Computed values

According to DFT-HSE06, 2H-AuAlO₂ (remark: without LO-TO splitting) has a highest optical phonon frequency at Γ of 813 1/cm.
At the DFT-r2SCAN level, Mo1 Ni1 (Pmma) (remark: without LO-TO splitting) shows a highest optical phonon frequency at Γ of 253 1/cm.
At the DFT-PBEsol level, C1 N3 Zr4 (P2/m) (remark: without LO-TO splitting) shows a highest optical phonon frequency at Γ of 690 1/cm.
At the DFT-r2SCAN level, Ba4 Cu1 O12 Sb3 (Im3̄m) (remark: without LO-TO splitting) shows a highest optical phonon frequency at Γ of 629 1/cm.
At the DFT-r2SCAN level, CsRbTe2 (Pmc21) (+2% biaxial strain in the (001) plane, other dimensions held) (remark: without LO-TO splitting) shows a highest optical phonon frequency at Γ of 167 1/cm.
At the DFT-PBEsol level, Al7PSb6 (I-4m2) (remark: without LO-TO splitting) shows a highest optical phonon frequency at Γ of 371 1/cm.
According to DFT-r2SCAN, C1 Ge3 Hf1 Si2 Ta1 (Cm) (remark: without LO-TO splitting) has a highest optical phonon frequency at Γ of 807 1/cm.
At the MACE-MPA-0 (machine-learned potential) level, Sc3CuO (P4/mbm) (remark: without LO-TO splitting) shows a highest optical phonon frequency at Γ of 379 1/cm.